| Formula | Space group | Functional | Result |
|---|---|---|---|
| ZnAl2O4 spinel | Fd-3m | DFT (PBEsol) | unit cell volume 533.9 Å³; number of formula units Z 8 |
| Hg3S2I2 | Imma | r2SCAN+rVV10 | unit cell volume 1751 Å³; number of formula units Z 8; volume per atom 31.27 Å³ |
| CoNiAl2 | P4/mmm | EAM (force field) | unit cell volume 46.32 Å³; number of formula units Z 1 |
| intermetallic AuSn2 | Fm-3m, no. 225 | revPBE | unit cell volume (Z = 4) 321.6 Å³ |
| B3 AlP | - | PET-MAD-S 1.6 (machine-learned potential) | unit cell volume (8 atoms) 164.2 Å³ |
| A15 V3Ge | - | rVV10 | unit cell volume 109.3 Å³; number of atoms in the cell 8 |
| intermetallic NbMnCoAl | F-43m, no. 216 | MACE-MPA-0 (machine-learned potential) | unit cell volume 212.7 Å³; number of atoms in the cell 16 |
| Mg5Ag2Sb4 (magnesium silver antimonide) | P-42m, no. 111 | DFT (r2SCAN) | unit cell volume (Z = 1) 293.7 Å³ |
| intermetallic Ni2AuSn4 | C2/m, no. 12 | DFT (r2SCAN) | unit cell volume 276.3 Å³; number of formula units Z 2 |
| CdHg3S4 (cadmium mercury sulfide) | Amm2, no. 38 | Stillinger-Weber (force field) | unit cell volume 400.9 Å³; number of formula units Z 2 |
| Ir3B2 (iridium boride) | P6_3/mmc, no. 194 | DFT (r2SCAN) | unit cell volume (10 atoms) 116.7 Å³ |
| Ga5AlPAs5 | P3m1, no. 156 | r2SCAN+SOC | unit cell volume (Z = 1) 268.1 Å³; volume per atom 22.34 Å³ |
| Li2Ca2PAs | Pmm2 | DFT (PBE) | unit cell volume 126.0 Å³; number of formula units Z 1; volume per atom 20.99 Å³ |
| intermetallic CaCu5In | R-3m, no. 166 | DFT (r2SCAN) | unit cell volume (hexagonal axes, 42 atoms) 649.3 Å³ |
| diamond-cubic Ge | Fd-3m, no. 227 | PET-OMat-S (machine-learned potential) | unit cell volume 191.9 Å³; number of atoms in the cell 8 |
| zinc blende CdS | F-43m, no. 216 | MACE-MPA-0 (machine-learned potential) | unit cell volume 210.4 Å³; number of formula units Z 4 |